## non-crystalline In0.66Sn0.2Mg0.14O1.53
r2SCAN+rVV10 results
remark: a learned potential made the glass
high-frequency dielectric constant ε_∞: 4.33
static relative permittivity: 15.8

## non-crystalline Al0.56Si0.3P0.14O1.79
r2SCAN+rVV10 results
remark: a learned potential made the glass; the cells have voids
high-frequency dielectric constant ε_∞: 2.44
static relative permittivity: 5.90

## non-crystalline Si0.55K0.3Na0.15O1.325
r2SCAN+rVV10 results
remark: a learned potential made the glass
high-frequency dielectric constant ε_∞: 2.22
static relative permittivity: 6.49

## non-crystalline Ta0.67Ti0.13Ge0.12Hf0.08O2.335
r2SCAN+rVV10 results
remark: a learned potential made the glass
high-frequency dielectric constant ε_∞: 4.30
static relative permittivity: 18.3

## amorphous Si58Al30Zr12 oxynitride with 35% N
r2SCAN+rVV10 results
remark: a learned potential made the glass
high-frequency dielectric constant ε_∞: 3.35
static relative permittivity: 8.80

## amorphous Al2O3
r2SCAN+rVV10 results
remark: a learned potential made the glass
high-frequency dielectric constant ε_∞: 2.80
static relative permittivity: 8.46

## non-crystalline Y0.39Si0.33Al0.28O1.665
r2SCAN+rVV10 results
remark: a learned potential made the glass
high-frequency dielectric constant ε_∞: 3.06
static relative permittivity: 10.4

## non-crystalline Zr0.52Hf0.25La0.23O1.885
r2SCAN+rVV10 results
remark: a learned potential made the glass
high-frequency dielectric constant ε_∞: 4.47
static relative permittivity: 23.5

## non-crystalline Sn0.57In0.2Ga0.14Zn0.09O1.74
r2SCAN+rVV10 results
remark: a learned potential made the glass
high-frequency dielectric constant ε_∞: 4.27
static relative permittivity: 15.3

## non-crystalline Sb–Te–S (40 at.% Sb, 10 at.% Te and 50 at.% S)
r2SCAN+rVV10 results
remark: a learned potential made the glass
high-frequency dielectric constant ε_∞: 9.59
static relative permittivity: 29.4

## non-crystalline B-N-H-Si (25 at.% N, 23 at.% H and 23 at.% Si, balance B, 1.845 g/cc)
r2SCAN+rVV10 results
remark: a learned potential made the glass
high-frequency dielectric constant ε_∞: 5.86
static relative permittivity: 7.83

## non-crystalline Ga0.63Zn0.32Mg0.05O1.315
r2SCAN+rVV10 results
remark: a learned potential made the glass
high-frequency dielectric constant ε_∞: 3.61
static relative permittivity: 11.7

## amorphous Ge26Sb13As5Se56
r2SCAN+rVV10 results
remark: a learned potential made the glass
high-frequency dielectric constant ε_∞: 9.44
static relative permittivity: 16.8

## amorphous As29Sb20Te51
r2SCAN+rVV10 results
remark: a learned potential made the glass
high-frequency dielectric constant ε_∞: 18.1
static relative permittivity: 35.9

## non-crystalline Ge0.15As0.29Te0.1S0.46
r2SCAN+rVV10 results
remark: a learned potential made the glass
high-frequency dielectric constant ε_∞: 7.35
static relative permittivity: 10.3

## non-crystalline As0.49Te0.51
r2SCAN+rVV10 results
remark: a learned potential made the glass
high-frequency dielectric constant ε_∞: 18.9
static relative permittivity: 32.7